Simulation summary

formula & symmetry & theory & result \\
\hline
ScAlIn2O6 & Cm & SCAN & conventional cell volume 236.2 Å³; number of atoms in the cell 20 \\
Rb2V3O8 & P4bm & r2SCAN+U & unit cell volume (26 atoms) 444.3 Å³; volume per atom 17.09 Å³ \\
Ce4AuCdCu2 & Pmmm & PET-OMat-S (machine-learned potential) & unit cell volume 179.6 Å³; number of formula units Z 1; volume per atom 22.45 Å³ \\
Na₃Li₃Sb₂F₁₂ & Ia3̄d & rev-vdW-DF2 & unit cell volume 2192 Å³; number of atoms in the cell 160 \\